DFT results

EAM (force field) gives Ti4AgCu (P4/mmm) a unit cell volume (Z = 1) of 101.0 Å³. PBEsol predicts that rhombohedral ZnCdSn2O6 (#146) has a unit cell volume (hexagonal axes) of 358.4 Å³, a number of formula units Z of 3 and a volume per atom of 11.95 Å³. r2SCAN gives monoclinic Zr6ScGa2O3 (#12) a unit cell volume of 400.9 Å³, a number of atoms in the cell of 24 and a volume per atom of 16.71 Å³. r2SCAN gives 3R-LaCuO2 a unit cell volume (hexagonal axes) of 216.9 Å³ and a number of formula units Z of 3. HISS predicts that vacancy-ordered double perovskite rubidium hexabromostannate has a unit cell volume (36 atoms) of 1253 Å³ and a volume per atom of 34.81 Å³. PET-MAD-S 1.6 (machine-learned potential) gives trigonal Cd2STe (#156) a unit cell volume of 120.0 Å³, a number of formula units Z of 1 and a volume per atom of 30.01 Å³. r2SCAN gives L12 TiPt3 a unit cell volume (Z = 1) of 60.28 Å³. PBE predicts that trigonal LuCuSe2 (#156) has a unit cell volume of 90.84 Å³, a number of formula units Z of 1 and a volume per atom of 22.71 Å³. PBE gives rhombohedral lithium hexachloroniobate (#148) a unit cell volume (hexagonal axes, 24 atoms) of 596.5 Å³. r2SCAN+U gives Fe4F13 (Cm) a unit cell volume of 444.4 Å³, a number of formula units Z of 2 and a volume per atom of 13.07 Å³. PBEsol gives antiperovskite Sr3SnO (#221) a unit cell volume of 132.8 Å³, a number of atoms in the cell of 5 and a volume per atom of 26.55 Å³. r2SCAN predicts that orthorhombic Y2UN3 (#71) has a unit cell volume of 175.9 Å³ and a number of formula units Z of 2. r2SCAN gives orthorhombic Pb4SnSe5 (#71) a unit cell volume (20 atoms) of 581.3 Å³. r2SCAN+rVV10 gives GeSnSeTe (P-6m2) a unit cell volume of 274.6 Å³, a number of atoms in the cell of 8 and a volume per atom of 34.32 Å³. r2SCAN predicts that tetragonal AgAl4 (#139) has a unit cell volume (Z = 2) of 161.6 Å³. SevenNet-0 (machine-learned potential) predicts that monoclinic Ga4NP2As (#8) has a unit cell volume of 309.1 Å³ and a number of formula units Z of 2. r2SCAN+rVV10 gives orthorhombic Y7AuSe5 (#63) a unit cell volume (Z = 4) of 1287 Å³. PET-MAD-S 1.6 (machine-learned potential) predicts that trigonal ZrTiN2 (#164) has a unit cell volume of 130.0 Å³, a number of atoms in the cell of 12 and a volume per atom of 10.83 Å³. PBEsol gives hexagonal sodium gallate (#194) a unit cell volume of 98.86 Å³ and a number of atoms in the cell of 8. r2SCAN gives Zn3InGaN4 (C2) a unit cell volume (36 atoms) of 544.0 Å³. PET-MAD-S 1.6 (machine-learned potential) predicts that orthorhombic VCrB2 (#38) has a unit cell volume of 68.54 Å³, a number of formula units Z of 2 and a volume per atom of 8.568 Å³. SevenNet-0 (machine-learned potential) gives orthorhombic Fe6Co2NiSi3 (#44) a unit cell volume (24 atoms) of 265.9 Å³ and a volume per atom of 11.08 Å³. r2SCAN predicts that monoclinic Na2BeSnS4 (#7) has a unit cell volume of 365.1 Å³, a number of atoms in the cell of 16 and a volume per atom of 22.82 Å³. PET-OMAD-S (machine-learned potential) predicts that AlIn4NAs3Sb (Cm) has a unit cell volume (Z = 2) of 493.0 Å³. r2SCAN predicts that rhombohedral Ta2NbC2 (#166) has a unit cell volume (hexagonal axes, 15 atoms) of 191.8 Å³. PBEsol gives trigonal SiGe (#156) a unit cell volume of 127.8 Å³ and a number of formula units Z of 3. PBE predicts that tetragonal Mg2LiSc3In2 (#115) has a unit cell volume of 175.0 Å³ and a number of formula units Z of 1. r2SCAN+SOC gives rhombohedral Ca2AuZn3 (#166) a unit cell volume (hexagonal axes, Z = 3) of 353.8 Å³. r2SCAN gives rhombohedral LiZnGaSi3AsSe (#166) a unit cell volume (hexagonal axes, 48 atoms) of 987.4 Å³ and a volume per atom of 20.57 Å³. r2SCAN predicts that tetragonal CuSc6N4 (#139) has a unit cell volume (22 atoms) of 295.9 Å³. r2SCAN predicts that orthorhombic BaPd2Al3 (#63) has a unit cell volume (Z = 4) of 485.5 Å³. r2SCAN+rVV10 gives trigonal CaSnTeO6 (#149) a unit cell volume (Z = 1) of 119.4 Å³.